With HSE06+SOC, we obtain for hole-type charge carriers in C$_4$H$_{18}$Cl$_6$Hg$_3$N$_2$O$_2$S$_2$ [P$\bar{1}$] (remark: The holes are so heavy that they may hop rather than move in bands, which the calculation assumes) a highest power factor over relaxation time (300 K) of 7.0 ×10¹⁰ W/(m K² s), a highest power factor over relaxation time (600 K) of 7.0 ×10¹⁰ W/(m K² s) and a highest power factor over relaxation time (900 K) of 7.8 ×10¹⁰ W/(m K² s).
Calculations on substitutional silicon on the boron site in B$_5$O$_{12}$Tm$_3$ [Pmna] (site 4h at 0 0.46 0.85) with DD-RSH-CAM (remark: 4f levels left out) yield a transition level above valence band (+1/-1) of 7.69 eV and a transition level below conduction band (+1/-1) of 1.25 eV.
Calculations on Ba8RuAg2 [C2/m] with r²SCAN+rVV10 yield a field gradient Vzz (Ru) of -1.70 ×10²¹ V/m², a field gradient's asymmetry (Ru) of 0.09, a quadrupole coupling size (Ru) of 19.0 MHz, a highest NQR line (Ru) of 5.68 MHz, a field gradient Vzz (Ag) of 6.62 ×10²¹ V/m² and a field gradient's asymmetry (Ag) of 0.01.
Calculations on Zr5NiSb9 [P4/n] with r²SCAN yield a density of 7.71 g/cm³, an energy above competing phases of 29 meV/atom, a cohesive energy of 4.36 eV/atom and a states at Fermi level of 0.39 per eV per atom.
Calculations on ZrRu on 6H-SiC(000-1) with r²SCAN yield an interface energy of 1.79 J/m².
Calculations on Ga$_2$In$_4$SSe$_5$ [P3m1] (at 2 GPa) with rev-vdW-DF2 (remark: doubtful: the gap is so narrow that the bands may be inverted) yield a mean electron effective mass of 0.06 m_e.
Calculations on CaF$_6$Zn$_2$ [C2/m] with r²SCAN yield a formation energy of -3.10 eV/atom.
Calculations on Na3SbSe3 [P213] with r²SCAN+rVV10 yield a gap slope with pressure of -42.4 meV/GPa, a calculated gap slope with log volume of 1.00 eV, a calculated least direct gap slope with log volume of 1.12 eV and a hydrostatic bulk modulus of 23.6 GPa.
With r²SCAN+rVV10, we obtain for α-SnSe [Pnma] an electrons per atom (filled shells, Sn 5s) of 1.8, a band centre from the valence band top (filled shells, Sn 5s) of -5.85 eV, an electrons per atom (filled shells, Sn 5p) of 1.9, an electrons per atom (filled shells, Se 4p) of 4.5 and a band centre from the valence band top (filled shells, Se 4p) of -2.85 eV.
With r²SCAN, we obtain for BaRh2Ga5 [Immm] an absorption of a small sphere in water (400 to 700 nm) of 24 μm²/μm³ and an absorption of a small sphere in water (700 to 1350 nm) of 5.5 μm²/μm³.
With r²SCAN, we obtain for a random alloy of Mg1.762Ni0.238Si [Fm-3m] (remark: The cell didn't keep the structure that is given, since its atoms moved up to 1.0 Å from their sites, so its values are those of a distorted form) a mean sizes of spin moments in atomic spheres (Ni) of 0.14 μB.
With r²SCAN+rVV10, we obtain for AsIRa$_2$ [R$\bar{3}$m] an electron density of states mass of 1.1 m_e, an effective density of conduction states at 300 K of 2.9e+19 per cm³, a distance to the next conduction band of 1.70 eV, a hole mass of 7.0 m_e, a hole density of states mass of 14 m_e and an effective density of valence states at 300 K of 1.4e+21 per cm³.
With r²SCAN, we obtain for AuCu$_6$Zn$_5$ [Immm] an interband ε2 (3 eV) of 9.7 and an interband ε2 (5 eV) of 5.6.
With r²SCAN+rVV10, we obtain for InMnSr$_2$Te$_5$ [Cmc2$_1$] a mean Bader charge (Sr) of 1.49 e, a mean Bader charge (Mn) of 0.97 e, a mean Bader charge (In) of 0.81 e and a mean Bader charge (Te) of -0.95 e.
With r²SCAN, we obtain for IrPt$_5$V$_2$ [Amm2] a states at the Fermi level per eV per atom of its element (V 3d) of 1.19, a states at the Fermi level per eV per atom of its element (Ir 5d) of 1.07 and a states at the Fermi level per eV per atom of its element (Pt 5d) of 0.79.
With r²SCAN+rVV10, we obtain for C16H14Br2N2 [P21/c] a mean Bader basin volume (C) of 10.1 Å³, a mean Bader basin volume (H) of 6.1 Å³, a mean Bader basin volume (N) of 16.4 Å³ and a mean Bader basin volume (Br) of 36.8 Å³.
Calculations on Mg$_9$Pd$_3$Y [C2/m] with r²SCAN yield a colour CIELAB (L*) of 86, a colour CIELAB (a*) of -1, a colour CIELAB (b*) of 13 and a colour CIELAB (C*) of 13.
Calculations on CdCl$_2$H$_2$S [Cmc2$_1$] with r²SCAN+rVV10 shifted to the HSE06 gap yield an onset of direct absorption at 1 per μm of 4.88 eV, a calculated onset above band gap of 0.15 eV, an onset of direct absorption at 10 per μm of 5.58 eV, a direct absorption at 589 nm of 0.00 per μm and an efficiency of an ideal solar cell 0.5 μm thick by direct absorption of 0.0 %.
Calculations on CuEu$_2$S$_3$ [Pnma] with r²SCAN yield a band centre from the Fermi level (filled shells, S 3p) of -3.08 eV.
Calculations on substitutional nitrogen on the oxygen site in BaNaO$_9$P$_3$ [P2$_1$2$_1$2$_1$] (site 4a at 0.08 0.4 0.78) with r²SCAN with HSE06 band edges yield a zero phonon line (electron capture at charge 0) of 4.95 eV, a relaxation energy (electron capture at charge 0) of 1.55 eV, a mean phonon energy (electron capture at charge 0) of 86 meV, an emission peak if radiative (electron capture at charge 0) of 3.40 eV and an emission width at 300 K (electron capture at charge 0) of 0.89 eV.
With GGA-PBEsol, we obtain for C54 TiSi2 [Fddd] (-1.2% uniaxial strain along [100]) a lowest optical phonon at the zone centre (negative if imaginary) of 194.6 cm⁻¹.
Calculations on the (100) surface of Ba2CdAsBi [Cmc21] (9.4 Å film) with GGA-PBEsol yield a surface ionization energy of 3.31 eV.
With r²SCAN, we obtain for N$_2$Sc$_2$Zr [Immm] a formation energy of -1.70 eV/atom.
With r²SCAN, we obtain for La$_2$Y [P$\bar{3}$m1] a net magnetic moment of 0.28 μB/atom.